Simulation summary

| Crystal | Symmetry | System | Method | Remark | Result |
|---|---|---|---|---|---|
| SrRhCu | C2/m, no. 12 | - | r2SCAN meta-GGA | - | states at the Fermi level 0.56 per eV per atom |
| wurtzite GaN | P63mc | C on N's site next to Zn on Ga's site | HSE06 hybrid DFT | the host may rearrange around C_N(+3) | binding energy (positive if they attract) (C_N(+3) + Zn_Ga(0) + h⁺ → C_N–Zn_Ga(+4)) 3.77 eV |
| Na2GeSiS4 | Pmn2_1, no. 31 | - | r2SCAN meta-GGA | - | electrons per atom (filled shells, Ge 4s) 1.8; band centre from the valence band top (filled shells, Ge 4s) -6.35 eV; electrons per atom (filled shells, Ge 4p) 1.9; electrons per atom (filled shells, Si 3p) 2.2; electrons per atom (filled shells, S 3p) 4.8; band centre from the valence band top (filled shells, S 3p) -2.30 eV |
| KCu2Cl4F | P-1, no. 2 | - | r2SCAN+rVV10 | - | density 3.31 g/cm³; energy above competing phases 30 meV/atom; cohesive energy 3.29 eV/atom |
| K2TaTe3O12 | R-3m, no. 166 | - | r2SCAN meta-GGA | - | interband ε2 (3 eV) 0.27; interband ε2 (5 eV) 2.2 |
| BaGe7P12 | R-3, no. 148 | - | r2SCAN + SOC | The undoped crystal's own electrons and holes change the coefficient by 10 μV/K or more up to 10¹⁸ per cm³ at 900 K, and the second set's often at heavier doping and lower temperature too. Those values hang on the gap, and on giving electrons and holes the same relaxation time. r2SCAN usually makes a gap too narrow. HSE06 gives these bands a gap of 1.62 eV | undoped Seebeck coefficient with scattering by density of states (900 K) 439 μV/K |
| MgRhZn4 | F-43m, no. 216 | - | r2SCAN meta-GGA | - | wavelength (dip in reflectance) 660 nm; reflectance (dip in reflectance) 40 % |
| Ca3RuO6 | P21/c | at 600 K | r2SCAN meta-GGA | - | lattice thermal conductivity within one 100 nm grain (a) 1.7 W/(m K); lattice thermal conductivity within one 100 nm grain (b) 1.6 W/(m K); lattice thermal conductivity within one 100 nm grain (c) 1.8 W/(m K) |
| InGaIrO6 | P-31c, no. 163 | - | r2SCAN meta-GGA | - | quadrupole coupling size (Ga) 7.12 MHz; highest NQR line (Ga) 3.56 MHz; field gradient Vzz (O) 6.89 ×10²¹ V/m²; field gradient's asymmetry (O) 0.87; quadrupole coupling size (O) 4.27 MHz; highest NQR line (O) 1.15 MHz |
| copper germanium selenide | Cmc2_1, no. 36 | (1 0 0)-oriented surface, 11.7 Å slab | PBEsol+D3(BJ) | - | surface ionization energy 4.84 eV |
| CoAu2Zn5 | I4/mmm, no. 139 | (1 0 0)-oriented surface, 3.9 Å slab | DFT-LDA | - | density of states within about 0.2 eV of the Fermi level 0.393 states/eV per atom |
| Pm2GeI2 | P-3m1, no. 164 | - | r2SCAN+rVV10 shifted to the HSE06 gap | - | refractive index at 589 nm (across c) 1.89; refractive index at 589 nm (along c) 3.22 |
| Ni3Cu5 | R-3m, no. 166 | - | r2SCAN meta-GGA | - | density 9.26 g/cm³; energy above competing phases 14 meV/atom; cohesive energy 4.16 eV/atom; states at Fermi level 0.54 per eV per atom |
| Li3AuS2 | Ibam, no. 72 | positive charge carriers (holes) | r2SCAN + SOC | - | highest power factor over relaxation time (300 K) 9.9 ×10¹⁰ W/(m K² s); highest power factor over relaxation time (600 K) 24 ×10¹⁰ W/(m K² s); highest power factor over relaxation time (900 K) 34 ×10¹⁰ W/(m K² s) |
| NbAg | P4/nmm | - | DFT-LDA | doubtful | mean Fermi velocity 5.393 10⁵ m/s |
| Pt2CoAl3 | P4/mmm | +1.5% uniaxial strain along [110] | vdW-DF3-opt1 | - | lowest optical phonon at the zone centre (negative if imaginary) 47.58 cm⁻¹ |